We ran r²SCAN on Cu3WSbSe3 in R3m, #160 and found that its M_tot per f.u. is 0.00 μB.
We ran B3LYP on Y8NbV7O32 in I-4, #82 and found that its M_tot per f.u. is 0.00 μB.
When Ba2MnO3 in P-3m1, #164 is calculated with GGA-PBEsol (remark: another spin order may be lower), the M_tot per f.u. is 5.00 μB.
We ran r²SCAN on Ca2La2O5 in I4/mmm, #139 and found that its M_tot per f.u. is 0.00 μB.
When FeCoNi in I4mm, #107 is calculated with r²SCAN, the M_tot per f.u. is 5.47 μB.
We ran r²SCAN on TaV2InC2 in P63/mmc, #194 and found that its M_tot per f.u. is 0.00 μB.
We ran r²SCAN on Ag3Mn3VSe8 in R-3m, #166 and found that its M_tot per f.u. is 13.00 μB.
When GdOF in Cmme, #67 is calculated with PBEsol+U, the M_tot per f.u. is 0.00 μB.
When EuGa4 in I4/mmm, #139 is calculated with r²SCAN, the M_tot per f.u. is 6.93 μB.
We ran r²SCAN on La5Mg4Al in P4/m, #83 and found that its M_tot per f.u. is 0.00 μB.
We ran HSE03 on CePdAs in P63/mmc, #194 and found that its M_tot per f.u. is 1.0 μB.
We ran r²SCAN on AcS in Fm-3m, #225 and found that its M_tot per f.u. is 0.00 μB.
When CoPdNi4 in P3m1, #156 is calculated with r²SCAN (remark: another spin order may be lower), the M_tot per f.u. is 5.04 μB.
When B2 MnRh is calculated with HSE (remark: other calculations of this phase find no net moment), the M_tot per f.u. is 4.76 μB.
We ran r²SCAN on NaZnFe2O4 in R-3m, #166 (remark: the magnetic order is undecided) and found that its M_tot per f.u. is 0.00 μB.
When BaSr3SbAsO in I4mm, #107 is calculated with r²SCAN, the M_tot per f.u. is 0.00 μB.
We ran r²SCAN on ZrGa2-type TiAl2 and found that its M_tot per f.u. is 0.00 μB.
We ran r²SCAN on RbK3Sc36Zr16O8 in P-6m2, #187 (remark: the magnetic order is undecided) and found that its M_tot per f.u. is 12.25 μB.
We ran r²SCAN on TaCr2MnO8 in Cm, #8 (remark: another spin order may be lower) and found that its M_tot per f.u. is 8.00 μB.
We ran GGA-PBEsol on BeGa2O4 in I-42d and found that its M_tot per f.u. is 0.00 μB.
We ran r²SCAN on LaWFe11 in Imm2 and found that its M_tot per f.u. is 26.47 μB.
When Sr4MoWCr2O12 in I4/mmm is calculated with GGA-PBE (remark: not the ground state), the M_tot per f.u. is 4.25 μB.
When Pd13Ga2 in C2/m, #12 is calculated with r²SCAN, the M_tot per f.u. is 0.00 μB.
We ran r2SCAN+U on Cs3FeI3Br2F in P1, #1 (remark: the magnetic order is undecided) and found that its M_tot per f.u. is 4.0 μB.